r²SCAN+U and HSE06 gives F6MgSnV (P-31c, #163) an ε∞ of 2.56, a lattice contribution to the permittivity ε_latt of 10.7, a refractive index of 1.60, a double refraction of 0.013, a below-bandgap Fresnel reflectance of 0.053 and an optical polarizability of 10.3 Å³ per formula unit.
HSE predicts that Bi2O10Se3 (C2/c, #15) has a calculated energy band gap of 4.9 eV.